* Pr2O2Te(100) surface [I4/mmm], 5.9-Å-thick slab: GGA-PBEsol ⟨dNN⟩ 2.429 angstrom, geometric slab thickness excluding atomic radii 3.929 angstrom, minimum interatomic distance 2.169 angstrom
* Zn5RuSc [P4/mmm], constrained to the ScRuAl5 lattice: r2SCAN meta-GGA ⟨dNN⟩ 2.621 angstrom, mean first-shell distance ⟨R⟩ for the Zn site 2.854 angstrom
* Ge2Sn3S6Se4 [P3m1], constrained to the Ti2Sn3S6Se4 lattice: r2SCAN+D3(BJ) ⟨dNN⟩ 2.553 angstrom, ⟨dNN⟩ (Ge site, 6-fold coordination) 2.521 angstrom
* Pb7S5Se2 [C2/m], ε_biax = +3% in the (001) plane, all other strains zero: HSE06 hybrid DFT ⟨dNN⟩ 3.050 angstrom, minimum distance from S to its nearest neighbors 3.031 angstrom, distance from sulfur to the furthest atom in its first coordination sphere 3.105 angstrom
* Ru2Co2Hf3Si5 [Pmm2], constrained to the Hf3Co2Ni2Si5 lattice: r2SCAN meta-GGA ⟨dNN⟩ 2.345 angstrom, ⟨dNN⟩ (Ru site, 8-fold coordination) 2.550 angstrom
* SrCuNiZn2 [Cmcm], on the lattice of SrNiAuZn2: r2SCAN meta-GGA ⟨dNN⟩ 2.645 angstrom, ⟨dNN⟩ (Cu site, 5-fold coordination) 2.589 angstrom
* Ni3GeSi2(001) surface [P2_1/m], 7.9-Å-thick slab: r2SCAN meta-GGA ⟨dNN⟩ 2.269 angstrom, geometric slab thickness excluding atomic radii 6.577 angstrom, minimum interatomic distance 2.208 angstrom
* TaNb2Si2 [P4/mbm], (101) surface, 12.3 Å film: r2SCAN meta-GGA ⟨dNN⟩ 2.515 angstrom, geometric slab thickness excluding atomic radii 11.71 angstrom, minimum interatomic distance 2.380 angstrom
* Zn3CuHf4(110) surface [P4/mmm], 4.6-Å-thick slab: r2SCAN meta-GGA ⟨dNN⟩ 2.710 angstrom, geometric slab thickness excluding atomic radii 2.507 angstrom, minimum interatomic distance 2.571 angstrom
* AlInN2 [R-3m], ε_biax = +3.6% in the (0001) plane, all other strains zero: r2SCAN meta-GGA ⟨dNN⟩ 2.195 angstrom, minimum distance from In to its nearest neighbors 2.335 angstrom, distance from indium to the furthest atom in its first coordination sphere 2.335 angstrom
* Pd4MnTi3(110) surface [P4/mmm], 8.7-Å-thick slab: GGA-PBEsol ⟨dNN⟩ 2.516 angstrom, geometric slab thickness excluding atomic radii 6.765 angstrom, minimum interatomic distance 2.381 angstrom
* PtCoSe4 [P2/m], freestanding sheet, 1-layer: r2SCAN+rVV10 ⟨dNN⟩ 2.393 angstrom, vertical distance between the top and bottom atoms 2.762 angstrom, unit-cell edge length a 3.480 angstrom, b 6.088 angstrom
* σ-Ni2P2O7(010) surface [P2_1/c], 9.8-Å-thick slab: HSE06 hybrid DFT (remark: not the ground state) ⟨dNN⟩ 1.610 angstrom, geometric slab thickness excluding atomic radii 9.093 angstrom, minimum interatomic distance 1.513 angstrom
* ZrIn2Cl6(001) surface [C2/m], 17.2-Å-thick slab: GGA-PBEsol ⟨dNN⟩ 2.595 angstrom, geometric slab thickness excluding atomic radii 14.60 angstrom, minimum interatomic distance 2.448 angstrom
* ZrHfSi2O8 [Pm], constrained to the HfZrTi2O8 lattice: r2SCAN meta-GGA ⟨dNN⟩ 1.819 angstrom, ⟨dNN⟩ (Si site, 5-fold coordination) 1.826 angstrom
* L10 RhV(110) surface, 21.0-Å-thick slab: r2SCAN meta-GGA ⟨dNN⟩ 2.600 angstrom, geometric slab thickness excluding atomic radii 19.18 angstrom, minimum interatomic distance 2.477 angstrom